compound	symmetry	functional	result
YAgSn2S4	P2/m	r2SCAN	unit-cell volume 185.0 Å³; number of atoms in the cell 8
Al<sub>4</sub>InN<sub>2</sub>P<sub>3</sub>	R3m	SevenNet-l3i5 (machine-learned potential)	unit cell volume (hexagonal axes) 521.8 Å³; number of formula units Z 3